GGA-PBEsol gives Ca₂TaPt₄Si₃ in P4̄m2 a volume of the unit cell (10 atoms) of 177.2 Å³.
r2SCAN meta-GGA gives La₂FeGa₃ in P6₃/mmc a unit cell volume (12 atoms) of 251.5 Å³.
r2SCAN meta-GGA predicts that NbCoIrGa in F4̄3m has a unit cell volume (Z = 4) of 230.4 Å³.
TM gives BeZn₂CdTe₄ in P4̄2m a conventional cell volume of 222.1 Å³ and a number of atoms in the cell of 8.
r²SCAN+rVV10 gives Sb2TeS2 in R3m a conventional cell volume (hexagonal axes, 15 atoms) of 404.2 Å³ and a volume per atom of 26.95 Å³.
HSE06 hybrid DFT predicts that Sc₂TiRh₃ in Cmmm has a cell volume (12 atoms) of 191.0 Å³.
GGA-PBEsol predicts that SbSeI in Pnma has a volume of the conventional unit cell of 399.9 Å³, a number of formula units Z of 4 and a volume per atom of 33.32 Å³.
r2SCAN meta-GGA gives HfMoCO in P3m1 a cell volume V (Z = 1) of 45.52 Å³.
MACE-MPA-0 (machine-learned potential) predicts that SiSn in Pm3̄m has a cell volume V of 42.79 Å³ and a number of formula units Z of 1.
GGA-PBE gives potassium hexahydridoplatinate in Fm3̄m a unit cell volume (36 atoms) of 554.9 Å³.
r2SCAN meta-GGA gives Ra3ZnGe2O8 in P-3m1 a unit cell volume (14 atoms) of 222.2 Å³.
PET-OMat-S (machine-learned potential) predicts that HgZn₄Te₅ in I4̄m2 has a cell volume V of 618.5 Å³, a number of formula units Z of 2 and a volume per atom of 30.93 Å³.